DFT results

| formula | space group | theory | result |
|---|---|---|---|
| AlHSiSr | P3m1, No. 156 | HSE | cell volume V 76.00 Å³; number of formula units Z 1 |
| BaCuFS | P4/nmm, No. 129 | optB86b-vdW | cell volume V (8 atoms) 149.8 Å³ |